Simulation summary

* CaMgGe (space group Pnma, no. 62), (101) face, top layer CaGe, then Ca: r2SCAN meta-GGA work function 2.75 eV
* IrIn₅ (space group I4/mcm, no. 140): r2SCAN meta-GGA mean interband ε2 from 800 to 2500 nm 31
* GdIn₃ (space group Pm-3m, no. 221): r2SCAN meta-GGA quadrupole coupling size (In) 221 MHz, highest NQR line (In) 36.9 MHz
* SmHoS₂Br₂ (space group Pmm2, no. 25): r2SCAN+rVV10 energy of formation -2.29 eV per atom
* MgCdSSe (space group Pmm2), +1.6% biaxial strain in the (010) plane: r2SCAN meta-GGA energy relative to the unstrained cell 3.333 meV/atom, mean in-plane stress, positive in tension 1.395 GPa
* Na₄SrF₆ (space group R-3c, no. 167): r2SCAN shifted to the HSE06 gap refractive index at long wavelengths 1.31, electronic permittivity 1.71, refractive index at 589 nm 1.31, birefringence at long wavelengths 0.015, birefringence at 589 nm 0.016, Abbe number 79
* B1 HoSe: r2SCAN meta-GGA energy of formation -1.99 eV per atom
* Y2IrPdSi4 (space group Amm2): r2SCAN meta-GGA volume 17.9 Å³ per atom